First-principles data

r2SCAN, harmonic, at constant volume predicts that Mo₃LiN₄ (space group No. 160) has a C_v (r2SCAN, harmonic, T = 298 K) of 144.0 J/(mol K).

DFT-r2SCAN gives MoSmO₄Cl (space group No. 12) a vibrational entropy at 50 K of 18.9 J/(mol K), a vibrational entropy at 100 K of 57.4 J/(mol K), a vibrational entropy at 200 K of 126.7 J/(mol K), a vibrational entropy at 298 K of 178.5 J/(mol K), a vibrational entropy at 600 K of 283.5 J/(mol K) and a vibrational entropy at 1000 K of 368.2 J/(mol K).

r2SCAN+rVV10 predicts that SbN2Te2 (space group C2/m) has a ΔE_hull of 75 meV/atom, a cohesion energy of 3.49 eV/atom, a DOS(E_F) of 0.37 per eV per atom, a γ_bare of 4.35 mJ/(mol K²), a density ρ of 4.54 g/cm3 and a formation energy per atom including spin-orbit coupling of -0.007 eV/atom.

DFT-r2SCAN gives Sc₂SbSe (space group No. 123) a S(298.15 K) of 142.28 J/(mol K).

DFT-r2SCAN predicts that AlIrTi₆ (space group No. 38) has a ΔE_hull of 61 meV/atom, a cohesion energy of 5.25 eV/atom, a DOS(E_F) of 0.52 per eV per atom, a γ_bare of 9.76 mJ/(mol K²), a density ρ of 6.46 g/cm3 and a formation energy per atom including spin-orbit coupling of -0.396 eV/atom.

DFT-r2SCAN gives Al₄NiTb (space group No. 63) a ΔE_hull of 0.0 meV/atom, a DOS(E_F) of 0.33 per eV per atom, a γ_bare of 4.62 mJ/(mol K²) and a density ρ of 5.28 g/cm3.

DFT-r2SCAN predicts that Sn₂BiBa₃O₉ (space group No. 164) has a ΔE_hull of 23 meV/atom, a cohesion energy of 4.98 eV/atom, a DOS(E_F) of 0.08 per eV per atom, a γ_bare of 2.9 mJ/(mol K²), a density ρ of 7.41 g/cm3 and a formation energy per atom including spin-orbit coupling of -2.247 eV/atom.

DFT-r2SCAN gives Ni₂Mg₃Tb₂ (space group No. 65) a ΔE_hull of 0.0 meV/atom, a DOS(E_F) of 0.63 per eV per atom, a γ_bare of 10.36 mJ/(mol K²) and a density ρ of 5.62 g/cm3.

PBEsol+DMFT gives Co₄Ru₃NiSi₃Ge (space group No. 6) a Sommerfeld constant of 28.09 mJ/(mol K²).

PBEsol+DMFT gives Ga₂CoNb (space group No. 123) (keeping the VCoGa₂ lattice) a Sommerfeld constant of 8.680 mJ/(mol K²).

r2SCAN+rVV10 gives amorphous Sb32As21Te47 (remark: a learned potential made the glass) a vibrational entropy at 300 K of 5.81 k_B per atom and a zero-point energy (ZPE) of 18.8 meV/atom.

r2SCAN+rVV10 gives AuBiO₃ (space group No. 62) a C_V,m at 50 K of 27.0 J/(mol K), a C_V,m at 100 K of 51.0 J/(mol K), a C_V,m at 200 K of 83.5 J/(mol K), a C_V,m at 298 K of 101.0 J/(mol K), a C_V,m at 600 K of 117.5 J/(mol K) and a C_V,m at 1000 K of 122.0 J/(mol K).

In the lab, GaNi2Zr (Fm-3m) shows a Sommerfeld coefficient of 17.32 mJ/(mol K²) (Heusler, normal state, superconductivity suppressed by field, low-temperature specific heat). PBEsol+DMFT gives Heusler GaNi₂Zr a Sommerfeld constant of 10.120 mJ/(mol K²).

DFT-r2SCAN gives AlNi₆La₂Si (space group No. 12) a ΔE_hull of 85 meV/atom, a cohesion energy of 4.83 eV/atom, a DOS(E_F) of 0.65 per eV per atom, a γ_bare of 15.2 mJ/(mol K²) and a density ρ of 6.84 g/cm3.

PBEsol+DMFT predicts that ordered Ba₀.₅Sr₀.₅Co₂P₄ (space group No. 123) (under 6 GPa) has a Sommerfeld constant of 11.508 mJ/(mol K²).

r2SCAN+U predicts that AlMnLi₄O₆ (space group No. 5) has a ΔE_hull of 60 meV/atom, a DOS(E_F) of 0.39 per eV per atom, a γ_bare of 11.2 mJ/(mol K²) and a density ρ of 3.50 g/cm3.

DFT-r2SCAN gives In₃Ti₂Zr₄C₃ (space group No. 15) a ΔE_hull of 22 meV/atom, a cohesion energy of 5.98 eV/atom, a DOS(E_F) of 0.27 per eV per atom, a γ_bare of 7.7 mJ/(mol K²) and a density ρ of 6.74 g/cm3.

PBEsol+DMFT at 600 K with a fixed double counting gives Co₂Sc₃Ge₃ (space group No. 63) a magnetic-ion share of the DMFT DOS at the gap edge where that share is smaller (0 if gapless or if a wide band sets the gap) of 0.00 % and an electronic heat capacity coefficient by DMFT of 15.36 mJ/(mol K²).

r2SCAN+rVV10 predicts that KP (space group No. 19) has a C_V,m at 50 K of 15.8 J/(mol K), a C_V,m at 100 K of 31.0 J/(mol K), a C_V,m at 200 K of 42.6 J/(mol K), a C_V,m at 298 K of 46.2 J/(mol K), a C_V,m at 600 K of 49.0 J/(mol K) and a C_V,m at 1000 K of 49.6 J/(mol K).

In experiments on Al2Mo3O12 (P21/c), the standard entropy is 286.6 J/(mol K). r2SCAN, harmonic gives Al2Mo3O12 (space group Pbcn) an upper-to-lower edge frequency ratio of the lowest phonon band gap (r2SCAN, 1 if no gap) of 1.02, a zero-point energy (ZPE) calculated with r2SCAN of 79.8 meV/atom and a vibrational contribution to the entropy at 298 K using the r²SCAN functional of 314 J/(mol K).

DFT-r2SCAN predicts that Co₆HfSc₅ (space group No. 65) has a ΔE_hull of 1 meV/atom, a cohesion energy of 4.90 eV/atom, a DOS(E_F) of 0.36 per eV per atom, a γ_bare of 10.1 mJ/(mol K²), a density ρ of 6.76 g/cm3 and a formation energy per atom including spin-orbit coupling of -0.329 eV/atom.

PBEsol+DMFT gives the (100) surface of Cr8N (space group P42/mnm) (4.1 Å film) a Sommerfeld constant of 34.065 mJ/(mol K²).

r2SCAN+DMFT at 600 K with a fixed double counting gives NiY₃ (space group No. 62) a magnetic-ion share of the DMFT DOS at the gap edge where that share is smaller (0 if gapless or if a wide band sets the gap) of 0.00 % and an electronic heat capacity coefficient by DMFT of 8.56 mJ/(mol K²).

DFT-r2SCAN predicts that Al₂Ni (space group No. 139) has a ΔE_hull of 59 meV/atom, a cohesion energy of 4.42 eV/atom, a DOS(E_F) of 0.37 per eV per atom, a γ_bare of 2.64 mJ/(mol K²) and a density ρ of 4.19 g/cm3.